Computed values

Task: estimate the r2SCAN meta-GGA result for double perovskite strontium aluminum tantalate (+3% biaxial strain parallel to (110), zero out-of-plane strain).
Answer: energy relative to the unstrained structure 28.02 meV per atom and mean in-plane normal stress in the tension-positive convention 11.79 GPa

Q: What does r2SCAN meta-GGA give for Cu2SrO4 (I41/a, No. 88)?
A: The phonon contribution to the Helmholtz free energy (T = 50 K) is 66 meV per atom, the phonon contribution to the Helmholtz free energy (T = 100 K) is 65 meV per atom, the phonon contribution to the Helmholtz free energy (T = 200 K) is 56 meV per atom, the phonon contribution to the Helmholtz free energy (T = 298 K) is 39 meV per atom, the phonon contribution to the Helmholtz free energy (T = 600 K) is -46 meV per atom and the phonon contribution to the Helmholtz free energy (T = 1000 K) is -216 meV per atom.

Task: estimate the r2SCAN+U shifted to the HSE06 gap result for CrCaLiF6 (P312, No. 149).
Answer: n(0) 1.47, high-frequency dielectric constant 2.17, refractive index at a wavelength of 589 nm 1.48, optical anisotropy Δn in the long-wavelength limit 0.006, Δn at 589 nm 0.006 and Abbe's number 80

Task: estimate the HSE06 hybrid DFT result for a random mixed crystal of Ni2Si0.75Ge0.25O4 (Fd-3m, No. 227).
Answer: computed band gap 4.78 eV